Simulation summary

Formula & Space group & Case & Functional & Result \\
\hline
Ca$_2$PbCl$_6$ & P$\bar{6}$, no. 174 & - & r2SCAN+rVV10 & density 4.01 g/cm³; energy above competing phases 34 meV/atom; cohesive energy 4.04 eV/atom \\
Mn2OSe & Pna21 & - & r²SCAN & density 4.82 g/cm³; energy above competing phases 2 meV/atom; cohesive energy 4.38 eV/atom \\
SrMgGe2O6 & C2/c & temperature: 300 & Boltzmann equation in r2SCAN & mean lattice thermal conductivity at 300 K by the Boltzmann equation in r2SCAN 5.16 W/(m K) \\
Ni$_{20}$B$_6$Sn$_3$ & Fm$\bar{3}$m, no. 225 & neutral nickel-site vacancy (3-fold site), 29 atoms per supercell & r²SCAN & largest shift of a host atom 0.388 Å \\